Computed values

Task: estimate the PBEsol result for SrHgF4 (P4/nmm, tetragonal) (2 + 2 superlattice).
Answer: formation energy from the elements -2.69 eV per atom

Task: estimate the r²SCAN result for Sc5Ga2C3 (R-3m) (remark: doubtful: it includes the strain energy of another functional's geometry).
Answer: formation energy from the elements -0.59 eV per atom

Q: What does r2SCAN+rVV10 give for RbAuPo (Pmma)?
A: The formation energy from the elements is -0.61 eV per atom.

Q: What does PET-OMat-S (machine-learned potential) give for Ca3PbS4 (P4/mmm, tetragonal)?
A: The formation energy from the elements is -1.74 eV per atom.

Q: What does r2SCAN+rVV10 give for RbCaBr2Cl (P4/mbm, tetragonal)?
A: The formation energy from the elements is -2.34 eV per atom.

Task: estimate the r²SCAN result for TiRuRhZn (P4mm, tetragonal).
Answer: formation energy from the elements -0.64 eV per atom

Q: What does r2SCAN+rVV10 give for UO2Cl (Cmcm, orthorhombic)?
A: The formation energy from the elements is -3.10 eV per atom.
Measurements on UO2Cl (phase not stated) find a formation enthalpy of -1169.4 kJ/mol (298 K).

Q: What does r²SCAN give for LaC2BrO6 (C2/c, monoclinic)?
A: The formation energy from the elements is -1.86 eV per atom.

Task: estimate the r2SCAN+rVV10 result for CaY2O2 (I4/mmm, tetragonal).
Answer: formation energy from the elements -2.53 eV per atom

Q: What does r2SCAN+rVV10 give for AuClF (P-1, triclinic)?
A: The formation energy from the elements is -0.72 eV per atom.

Q: What does r²SCAN give for LaHfPd6 (P4/mmm, tetragonal)?
A: The formation energy from the elements is -0.85 eV per atom.

Q: What does r²SCAN give for GdDyCu2O2S2 (P4mm)?
A: The formation energy from the elements is -2.24 eV per atom.